Task: estimate the DFT-r2SCAN result for BiPd<sub>6</sub> (R-3m, rhombohedral).
Answer: unscreened free-carrier plasma energy ħω_p 4.55 eV, minimum unscreened plasma energy over polarizations 2.88 eV, −ε<sub>1</sub>/ε<sub>2</sub> at 633 nm 0.54, fraction of incident sunlight absorbed by an opaque specimen 33 %, visible light transmittance of a 10 nm film 27 % and bandwidth of hyperbolic dispersion 0.00 eV

Q: What does DFT-r2SCAN give for Sc2Ni3IrGe4 (P-4m2)?
A: The unscreened free-carrier plasma energy ħω_p is 4.37 eV, the minimum unscreened plasma energy over polarizations is 4.29 eV, the lowest plasmon excitation energy is 18.03 eV, the fraction of incident sunlight absorbed by an opaque specimen is 44 %, the visible light transmittance of a 10 nm film is 25 % and the bandwidth of hyperbolic dispersion is 0.00 eV.